BiSbSe2Te, sheet, two layers, turned 180°, Se over Se; rVV10; binding energy per unit area between the two layers 0.230 J m-2
ZrS2, sheet, two layers, turned 180°, S over S; PBE+D3(BJ); binding energy per unit area between the two layers 0.269 J m-2
GaInSe2, sheet, two layers, turned 180°, Se over a hollow; PBE+D3(BJ); binding energy per unit area between the two layers 0.300 J m-2
HfSe2, sheet, two layers, parallel, Se over Se; PBE+D3(BJ); binding energy per unit area between the two layers 0.276 J m-2
GaSe, sheet, two layers, turned 180°, Se over Ga; PET-OMAD-S+D3(BJ) (machine-learned potential); binding energy per unit area between the two layers 0.471 J m-2
BiSnSbTe4, sheet, two layers, parallel, Te over a deeper Te; LDA; binding energy per unit area between the two layers 0.351 J m-2
Al2SeS, sheet, two layers, parallel, Se over Al; SevenNet-l3i5+D3(BJ) (machine-learned potential); binding energy per unit area between the two layers 0.212 J m-2
Bi2Se3, sheet, two layers, parallel, Se over Se; PBE+D4; binding energy per unit area between the two layers 0.211 J m-2